Calculated properties

PbMgCoF₆ (space group No. 163); r²SCAN+U; effective density of valence states at 300 K: 1.9e+20 per cm³; distance to the next valence band of its spin: 0.05 eV; distance to the valence top of the other spin: 0.54 eV
Ca₂NiMnO₆ (space group No. 149); r²SCAN+U; effective density of valence states at 300 K: 1.3e+20 per cm³; distance to the next valence band of its spin: 0.42 eV; distance to the valence top of the other spin: 0.12 eV